Calculated properties

Within r2SCAN, orthorhombic Ba3NbF10 (barium niobium fluoride) (Cmcm, no. 63) is found to have a specific heat at constant volume at 298 K of 0.442 kJ/(kg K).
Within r2SCAN, orthorhombic BaSbO(BO3) (Pnma, no. 62) is found to have a specific heat at constant volume at 298 K of 0.376 kJ/(kg K).
Within r²SCAN+rVV10, tetragonal MgHg3Te4 (magnesium mercury telluride) (I-42m, no. 121) is found to have a specific heat at constant volume at 298 K of 0.171 kJ/(kg K).
Within r2SCAN, hexagonal BaCa2In6O12 (barium calcium indium oxide) (P-6, no. 174) is found to have a specific heat at constant volume at 298 K of 0.391 kJ/(kg K).